First-principles data

TiNbCu4Al2 in P4/mmm (biaxially strained by +2% in the (001) plane) was studied in PBEsol (remark: doubtful), where its energy relative to the unstrained cell equals 3.455 meV/atom. glassy Ni–Y–Si (56 at.% Ni, 36 at.% Y and 8 at.% Si) was studied in r2SCAN (remark: a learned potential made the glass; not converged), where its thermopower at 300 K equals 0.3 μV/K. Li incorporated on the Hg sublattice (Li_Hg) in AgCuHgGeS4 in I-4 was studied in HSE06, where its transition level above valence band (0/-1) equals 0.04 eV and its transition level below conduction band (0/-1) equals 0.99 eV. CsLuCuSe3 in P21/m was studied in r2SCAN+rVV10, where its electrons per atom (filled shells, Cs 5p) equals 6.0, its band centre from the Fermi level (filled shells, Cs 5p) equals -8.13 eV, its electrons per atom (filled shells, Lu 5d) equals 2.0, its electrons per atom (filled shells, Lu 4f) equals 14, its band centre from the Fermi level (filled shells, Lu 4f) equals -4.06 eV and its electrons per atom (filled shells, Cu 3d) equals 9.6. olivine-type BeAl2O4(010) grown on orthorhombic SrCaSi(100) was studied in r2SCAN+rVV10 with HSE06 band edges, where its valence offset (film less substrate) equals -5.24 eV and its conduction offset (film less substrate) equals 2.33 eV. Within G0W0@r2SCAN, Zr3SnO8 in P-43m is found to have a calculated excess of the least direct gap over the band gap by G0W0, before the exciton of 0.05 eV. K2CeSbSe4 in P2/m was studied in r2SCAN+rVV10, where its energy of formation equals -1.40 eV per atom. Within r2SCAN, Au6In2Sn in C2/m is found to have a reflectance (450 nm) of 65 %, a reflectance (550 nm) of 67 %, a reflectance (633 nm) of 68 % and a reflectance (650 nm) of 68 %. Within r2SCAN, Ag4ZnAl3 in I4/mmm is found to have a shear modulus of 25.7 GPa, a Young's modulus of 71.1 GPa, a Poisson ratio of 0.38, a density of 7.43 g/cm³, a hydrostatic bulk modulus of 100 GPa and a universal anisotropy index of 0.31. Within PBEsol, CaSi2 in P6/mmm (on the lattice of BaSi2) is found to have a mean distance to the nearest neighbour of 2.721 Å and a mean distance from the Ca site to its 12 nearest neighbours of 3.440 Å. Within AM05, TaMoZn4 in F-43m (on the lattice of ZrMoZn4) is found to have a density of states within about 0.2 eV of the Fermi level of 0.452 states/eV per atom. orthorhombic Ba2ZnSb2(110) deposited on rhombohedral YOF(01-12) was studied in r2SCAN+rVV10, where its work of separation equals 0.407 J/m², its shortest distance across equals 2.55 Å and its interface dipole equals 0.0483 eV. Mg incorporated on the La sublattice (Mg_La) in Li5La5Si4N12 in P-4b2 (2d site at (0, 0.5, 0.5), at the chemical potential limit giving the lowest defect formation energy) was studied in r2SCAN with HSE06 band edges (remark: further charges may be stable), where its formation energy with Fermi level at valence band top (charge 0) equals 2.64 eV and its formation energy with Fermi level at valence band top (charge -1) equals 3.52 eV. Electrons as charge carriers in Ag3PS4 (silver thiophosphate) in Pmn21 was studied in r2SCAN+SOC, where its Seebeck coefficient at 600 K (doping 1e+18 per cm³) equals -408 μV/K, its Seebeck coefficient at 600 K (doping 1e+19 per cm³) equals -218 μV/K and its Seebeck coefficient at 600 K (doping 1e+20 per cm³) equals -76 μV/K. Within r2SCAN, AmTaN3 in Pnma is found to have a volume of 12.6 Å³ per atom. YPdZnGe2 in I-4m2 (using the YPdZnSi2 cell parameters) was studied in PBEsol, where its density of states within about 0.2 eV of the Fermi level equals 0.191 states/eV per atom, its Drude plasma energy (mean over directions) equals 4.415 eV, its Drude plasma energy (in the basal plane) equals 4.647 eV, its Drude plasma energy (along c) equals 3.908 eV, its resistivity times mean free path, ρλ (mean over directions) equals 20.73 10⁻¹⁶ Ω m² and its resistivity times mean free path, ρλ (in the basal plane) equals 19.76 10⁻¹⁶ Ω m².